DFT results

DFT-r2SCAN run on nickel gallium arsenide (Ni6GaAs) (P4/mmm) finished: volume of the unit cell (8 atoms) = 88.63 Å³
MACE-MPA-0+D3(BJ) (machine-learned potential) run on lanthanum yttrium scandium oxide (La2YScO6) (P21/c) finished: volume of the unit cell (20 atoms) = 284.5 Å³
DFT-r2SCAN run on Zr4AlSn intermetallic (I422) finished: volume of the unit cell (12 atoms) = 263.5 Å³
DFT-r2SCAN run on gallium aluminum antimonide (GaAl2Sb3) (I-4m2) finished: volume of the unit cell (12 atoms) = 352.2 Å³, volume per atom = 29.35 Å³
r2SCANh run on GeTe7Se8O32 (P1) finished: volume of the unit cell (Z = 1) = 746.4 Å³, volume per atom = 15.55 Å³
DFT-PBE run on tungsten titanium silicide (WTi3Si4) (Pmm2) finished: volume of the unit cell (8 atoms) = 119.3 Å³
DFT-PBEsol run on Sc3AgGa2 intermetallic (P4/mmm) finished: volume of the unit cell = 111.4 Å³, number of formula units Z = 1
HISS+SOC run on ordered In0.75Ga0.25P0.25Sb0.75 (Amm2) finished: volume of the unit cell (16 atoms) = 487.9 Å³, volume per atom = 30.49 Å³
DFT-r2SCAN run on AlB2-type VB2 finished: volume of the unit cell (3 atoms) = 23.26 Å³
B3LYP run on CuSbSiTe4 (I-4) finished: volume of the unit cell (14 atoms) = 504.0 Å³
PET-MAD-S 1.6 (machine-learned potential) run on Ge9Si (R3m) finished: volume of the unit cell (hexagonal axes) = 679.2 Å³, number of formula units Z = 3
DFT-HSE06 run on PdGa intermetallic (Pm-3m) finished: volume of the unit cell (Z = 1) = 29.39 Å³